Calculated properties

compound  space group  system  theory  Sommerfeld coefficient [mJ/(mol K²)]
CsVS$_{2}$  No. 15  -  PBEsol+DMFT  29.456
Pd$_{3}$Au  No. 166  -  PBEsol+DMFT  17.324
ZrTaCoSi2  I-4m2  -  PBEsol+DMFT  26.720
RuAg3Co2  P3m1  on the lattice of RuNi3Co2  PBEsol+DMFT  30.738